Computed values

With r2SCAN+rVV10, we obtain for tetragonal S2Se2TaTl3 (P-421m, tetragonal) a magnetic moment of 0.00 μB per formula unit.
Calculations on triclinic CuO8P2Zn2 (P-1, triclinic) with r2SCAN meta-GGA (remark: other calculations of this phase find no net moment) yield a total magnetic moment per formula unit of 1.00 μB.
Calculations on orthorhombic ClF4RbTc (Ima2, orthorhombic) with r2SCAN meta-GGA yield a total spin moment per formula unit of 0.00 μB.
With r2SCAN meta-GGA, we obtain for Sr3Rh(CN)3 (P63/m) a total magnetic moment of 0.00 μB per formula unit.
Calculations on orthorhombic Ge2MnPd3 (Pnma, orthorhombic) with r2SCAN meta-GGA (remark: the magnetic order is undecided) yield a magnetic moment of 3.97 μB per formula unit.
With r2SCAN meta-GGA, we obtain for orthorhombic Cu2GeS2Se (Imm2, orthorhombic) a magnetic moment of 0.00 μB per formula unit.
With r2SCAN+rVV10, we obtain for triclinic BrNaNi3O6 (P1, triclinic) a magnetic moment of 0.00 μB/formula unit.
Calculations on orthorhombic NaS4TiU (Imma, orthorhombic) with r2SCAN meta-GGA yield a net moment of 3.00 μB/formula unit.
Calculations on BaMn2P2 (I4/mmm) with GGA-PBEsol (remark: other calculations of this phase find no net moment) yield a net moment of 2.73 μB/formula unit.
Calculations on tetragonal Ga5NiU (P4/mmm, tetragonal) with r2SCAN meta-GGA (remark: not the ground state) yield a net magnetic moment per formula unit of 2.25 μB.
With optPBE-vdW, we obtain for tetragonal Fe2Pt5Zn (I4/mmm, tetragonal) (remark: another spin order may be lower) a magnetic moment per formula unit of 6.53 μB.
With r2SCAN+rVV10, we obtain for rhombohedral FeNi2O6Ta (R3, rhombohedral) a total spin moment of 0.00 μB per formula unit.